Simulation summary

## Al5BNP3As2 (space group Pm)
PET-MAD-S 1.6 (machine-learned potential) results
unit cell volume: 212.7 Å³
number of formula units Z: 1

## Ga7P3As2Sb2 (space group R3m)
r²SCAN0+SOC results
unit cell volume (hexagonal axes): 964.2 Å³
number of formula units Z: 3